First-principles data

RbKNb2O6 in Amm2 was studied in MS0, where its volume equals 13.7 Å³/atom.

Within HSE06, a substitutional vanadium impurity at the Zn site in orthorhombic ZnTmCsTe3 in Cmcm (remark: 4f levels left out) is found to have a transition level above valence band (+1/0) of 0.48 eV, a transition level below conduction band (+1/0) of 1.61 eV, a transition level above valence band (0/-1) of 1.65 eV and a transition level below conduction band (0/-1) of 0.44 eV.

Within r2SCAN, hexagonal CaKP3O9 in P-6c2 is found to have a vibrational free energy (50 K) of 91 meV/atom, a vibrational free energy (100 K) of 89 meV/atom, a vibrational free energy (200 K) of 79 meV/atom, a vibrational free energy (298 K) of 62 meV/atom, a vibrational free energy (600 K) of -20 meV/atom and a vibrational free energy (1000 K) of -180 meV/atom.

orthorhombic GaPt3Ba2 in Pmm2 was studied in r2SCAN, where its formation energy equals -0.84 eV/atom.

trigonal V2Sn2PtS10 in P-3m1 was studied in sX-LDA, where its computed band gap equals 0.00 eV.

BaAuO2 in P63/mmc was studied in HSE06, where its computed least direct gap equals 0.58 eV.

triclinic C24H38N8O8 in P-1 was studied in HSE06, where its computed least direct gap equals 3.51 eV and its computed band gap with spin-orbit coupling equals 3.42 eV.

Within r2SCAN, tetragonal ZnSc2YO in P4/mmm is found to have a field gradient Vzz (Y) of -0.87 ×10²¹ V/m², a field gradient's asymmetry (Y) of 0.00, a field gradient Vzz (Sc) of -2.52 ×10²¹ V/m², a field gradient's asymmetry (Sc) of 0.10, a quadrupole coupling size (Sc) of 13.4 MHz and a highest NQR line (Sc) of 2.87 MHz.

cubic Mn4Cu3SrO12 in Im-3 was studied in r2SCAN+U, where its formation energy equals -1.71 eV/atom.

Within r2SCAN, rhombohedral Hf3Sc3MnN8 in R-3m is found to have a states at Fermi level with spin-orbit coupling of 0.11 per eV per atom and a cohesive energy with spin-orbit coupling of 6.56 eV/atom.

Ga3Al3P2Sb4 in P3m1 (+1.5% uniaxial strain along [11-20]) was studied in r2SCAN, where its lowest optical phonon at the zone centre (negative if imaginary) equals 32.89 cm⁻¹.

Within r2SCAN+rVV10, a film of R-3 ZnSnF6(01-12) on R3c BiAlO3(11-20) is found to have a shortest distance across of 1.79 Å.

Within r2SCAN, trigonal Fe3Mn2V4 in P-3m1 is found to have a resistivity times mean free path along worst axis of 21.7 ×10⁻¹⁶ Ω m² and a spin polarisation of current of 30 %.

trigonal ordered Cs0.5K0.5TlTe in P-3m1 was studied in r2SCAN+rVV10, where its formation energy equals -0.80 eV/atom.

triclinic Hf3ScN5 in P-1 was studied in r2SCAN+rVV10, where its formation energy equals -2.01 eV/atom.

Mg5TeSe4 in P3m1 was studied in r2SCAN+rVV10, where its computed least direct gap equals 2.11 eV and its computed band gap with spin-orbit coupling equals 1.85 eV.

Within HSE06, a C(O) center in A-type La2O3 (remark: the host may rearrange around C_O(+6); C_O(+6) may not be converged; the host may rearrange around C_O(+4)) is found to have a transition level above valence band (+6/+4) of 2.49 eV and a transition level below conduction band (+6/+4) of 2.82 eV.

Within r2SCAN, a V(N) center in hexagonal BN is found to have a transition level above valence band (+1/0) of 2.74 eV and a transition level above valence band (0/-1) of 3.75 eV.

tetragonal Ir4Mg8La in I4/mmm was studied in r2SCAN, where its nearest neighbours (Mg–Ir) equals 2.71 Å and its nearest neighbours (La–Mg) equals 3.06 Å.

rhombohedral LaBr3 in R-3 was studied in HLE17 (remark: doubtful), where its hole mass (harmonic mean over directions) equals 5.176 m_e.

Within r2SCAN+rVV10, monoclinic Bi2Ca6P in P21/c is found to have an electrons per atom (filled shells, Bi 6s) of 1.9, a band centre from the Fermi level (filled shells, Bi 6s) of -11.11 eV, an electrons per atom (filled shells, Bi 6p) of 4.9, a band centre from the Fermi level (filled shells, Bi 6p) of -2.56 eV, an electrons per atom (filled shells, P 3p) of 5.0 and a band centre from the Fermi level (filled shells, P 3p) of -2.76 eV.

triclinic UTe2Br6 in P-1 was studied in r2SCAN+rVV10, where its mean Bader basin volume (U) equals 18.6 Å³, its mean Bader basin volume (Te) equals 35.1 Å³ and its mean Bader basin volume (Br) equals 37.4 Å³.

Within r2SCAN+rVV10 with HSE06 band edges, a film of I41md NbP(001) on F-43m BN(110) (remark: this method failed a lab check: a barrier's change between two metals on one substrate) is found to have an electron barrier of 3.05 eV and a hole barrier of 2.74 eV.

Within r2SCAN, tetragonal Zn4CuPd5 in P4/mmm (remark: elastically unstable) is found to have an elastic constant (C11) of 157 GPa, an elastic constant (C12) of 188 GPa, an elastic constant (C13) of 139 GPa, an elastic constant (C33) of 227 GPa, an elastic constant (C44) of 84.1 GPa and an elastic constant (C66) of 95.2 GPa.